Computed values

| formula | space group | case | method | remark | result |
|---|---|---|---|---|---|
| ZrSiTe | P4/nmm, No. 129 | - | r²SCAN+rVV10 | - | layer strain when freed -0.5 %; layer spacing in the crystal 9.88 Å; shortest contact between layers 3.92 Å |
| YRhZn₂ | Cmcm, No. 63 | - | r2SCAN | - | unscreened plasma energy of free electrons 4.46 eV; least unscreened plasma energy over polarisations 2.74 eV; lowest plasmon 13.00 eV; plasmonic quality −ε1/ε2 at 633 nm 0.58; sunlight absorbed by an opaque piece 35 %; daylight through a 10 nm film 31 % |
| AgGaAl | P3m1, No. 156 | - | r2SCAN | - | mean Bader charge (Ag) -0.61 e; mean Bader charge (Ga) -0.31 e; mean Bader charge (Al) 0.92 e |
| BaMgPd₂ | Pmmn, No. 59 | - | r2SCAN | - | nearest neighbours (Mg–Pd) 2.67 Å; nearest neighbours (Ba–Pd) 3.30 Å |
| VAl | Cmcm, No. 63 | - | PET-MAD-S 1.6 (machine-learned potential) | - | formation energy -0.2 eV per atom |
| RuAl₆ | Cmcm, No. 63 | Mg_Ru defect, on 1 of 4 sublattice sites | PBEsol | - | substitution energy 4.0 eV |
| Mg₃RhCu | Cmcm, No. 63 | - | r2SCAN | - | electrons per atom (filled shells, Rh 4d) 9.0; band centre from the Fermi level (filled shells, Rh 4d) -2.18 eV; electrons per atom (filled shells, Cu 3d) 9.9; band centre from the Fermi level (filled shells, Cu 3d) -3.20 eV |
| V₄MnFe₃ | P4/mmm, No. 123 | - | r2SCAN | - | nearest neighbours (V–Fe) 2.55 Å; nearest neighbours (V–Mn) 2.59 Å |
| ScZrF₆ | Fm3̄m, No. 225 | - | r2SCAN | - | interband ε2 (0.5 eV) 0.04; interband ε2 (0.75 eV) 0.02; interband ε2 (1 eV) 0.63; interband ε2 (1.25 eV) 0.53; interband ε2 (1.5 eV) 0.13; interband ε2 (2 eV) 0.00 |
| Ca7Mg16GeF48 | C2 | - | r²SCAN0 | - | calculated band gap 7.7 eV |
| Tm2MgSe4 | Fd-3m | - | r²SCAN+rVV10 | - | shear modulus 22.1 GPa; Young's modulus 59.1 GPa; Poisson ratio 0.34; density 6.00 g/cm³; hydrostatic bulk modulus 61.2 GPa; universal anisotropy index 0.64 |
| KUAu₂Sb₂ | P3̄m1, No. 164 | - | r²SCAN+rVV10 | - | states at Fermi level with spin-orbit coupling 0.25 per eV per atom |
| Ca₅AgGa₄ | P4/mmm, No. 123 | - | r2SCAN | - | elastic constant (C11) 63.0 GPa; elastic constant (C12) 31.5 GPa; elastic constant (C13) 31.4 GPa; elastic constant (C33) 63.5 GPa; elastic constant (C44) 38.4 GPa; elastic constant (C66) 41.5 GPa |
| MgZn3F8 | Cm | holes | HSE06 + SOC | - | Seebeck coefficient at 300 K (doping 1e+18 per cm³) 700 μV/K; Seebeck coefficient at 300 K (doping 1e+19 per cm³) 501 μV/K; Seebeck coefficient at 300 K (doping 1e+20 per cm³) 303 μV/K; Seebeck coefficient at 300 K (doping 1e+21 per cm³) 109 μV/K |
| TiCrAs | P6̄2m, No. 189 | - | r2SCAN | - | largest atomic moment 2.55 μB; magnetisation 0.55 T; size of the spin polarisation at Fermi level 51 %; lead of parallel spins over the best other order 90 meV per magnetic atom |
| Mg₂CdY₃Cu₃ | Amm2, No. 38 | (001)-plane biaxial strain: -2.25% | r2SCAN | - | volume 21 Å³ per atom |
| Cu3VSe4 | P-43m | interstitial Se, in the growth that favours it most | r²SCAN with HSE06 band edges | - | formation energy with Fermi level at valence band top (charge +3) 2.47 eV; formation energy with Fermi level at valence band top (charge +2) 1.81 eV; formation energy with Fermi level at valence band top (charge +1) 2.13 eV; formation energy with Fermi level at valence band top (charge 0) 2.17 eV; formation energy with Fermi level at valence band top (charge -1) 3.31 eV; formation energy with Fermi level at valence band top (charge -2) 5.97 eV |
| PtSi(101) (Pnma)/AlInAs₂(100) (P4̄m2) [zincblende (110)] interface | - | - | r²SCAN+rVV10 with HSE06 band edges | this method failed a lab check: a barrier's change between two metals on one substrate | electron barrier 0.64 eV; hole barrier 0.76 eV |
| LiNd2Si2 | P4/mbm | - | r2SCAN | 4f moments left out | log moment slope with log volume 0.19; hydrostatic bulk modulus 62.9 GPa |
| NaYRuH₆ | F4̄3m, No. 216 | - | HSE06+BSE | - | energy of the lowest bright exciton 3.556 eV; refractive index at 589 nm with excitons 2.369 |
| Sr₂MnCrO₆ | P4/mmm, No. 123 | - | r²SCAN+U | - | plasma frequency 1.77 eV; rms Fermi velocity 2.27 ×10⁵ m/s; resistivity times mean free path 37.0 ×10⁻¹⁶ Ω m²; lowest plasma frequency 1.29 eV; highest plasma frequency 2.46 eV; resistivity times mean free path along best axis 20.4 ×10⁻¹⁶ Ω m² |
| SrSnTe2 | C2/m | - | r2SCAN | - | volume 35 Å³ per atom |
| Ba₂NBr | R3̄m, No. 166 | - | r²SCAN+rVV10 | - | electron density of states mass 1.3 m_e; effective density of conduction states at 300 K 3.9e+19 per cm³; distance to the next conduction band 2.28 eV; hole mass 1.9 m_e; hole density of states mass 4.9 m_e; effective density of valence states at 300 K 2.7e+20 per cm³ |
| SrGd₂O₄(001) (Pnma) on a CaO(100) (Fm3̄m) substrate | - | - | r²SCAN+rVV10 | - | work of separation 1.23 J/m²; shortest distance across 2.36 Å; interface dipole 0.85 eV |
| C₆H₈Cl₂N₂O₂Zn | Pc, No. 7 | positive charge carriers (holes) | r²SCAN + SOC | The holes are so heavy that they may hop rather than move in bands, which the calculation assumes | Seebeck coefficient at 600 K (doping 1e+18 per cm³) 772 μV/K; Seebeck coefficient at 600 K (doping 1e+19 per cm³) 574 μV/K; Seebeck coefficient at 600 K (doping 1e+20 per cm³) 375 μV/K; Seebeck coefficient at 600 K (doping 1e+21 per cm³) 169 μV/K |
| BaPbTe₂ | R3̄m, No. 166 | - | PBEsol | without LO-TO splitting | highest zone-center phonon frequency 103 cm⁻¹ |
| Ag9Cu | Pmmm | - | r²SCAN+SOC | - | density of states within about 0.4 eV of the Fermi level 0.252 states/eV per atom |
| KZnAs | P6̄m2, No. 187 | - | r²SCAN+rVV10 | - | calculated band gap 0.8 eV |
| Cu₉SbAs₂S₁₂ | I4̄2m, No. 121 | - | r2SCAN | - | rms displacement along one axis at 0 K (Cu) 0.053 Å; rms displacement along one axis at 0 K (Sb) 0.037 Å; rms displacement along one axis at 0 K (As) 0.040 Å; rms displacement along one axis at 0 K (S) 0.051 Å |
| Ni3Mo8N12 | P-31m | element: Mo | r²SCAN, with a core hole | - | mean Mo 3d5/2 binding energy with a core hole 228.98 eV; range of the Mo 3d5/2 binding energies over the sites 0.73 eV |
| ScSbTe₃ | Pnma, No. 62 | V_Sb defect | HSE06 | - | transition level above valence band (+1/-1) 0.28 eV; transition level below conduction band (+1/-1) 0.87 eV; transition level above valence band (-1/-3) 0.68 eV; transition level below conduction band (-1/-3) 0.47 eV |
| NaPbB₅O₉ | P2₁/c, No. 14 | - | r2SCAN | - | electrons per atom (filled shells, Pb 6s) 1.9; band centre from the valence band top (filled shells, Pb 6s) -4.70 eV; electrons per atom (filled shells, Pb 6p) 0.9; band centre from the valence band top (filled shells, Pb 6p) -2.63 eV; electrons per atom (filled shells, B 2p) 1.1; band centre from the valence band top (filled shells, B 2p) -5.20 eV |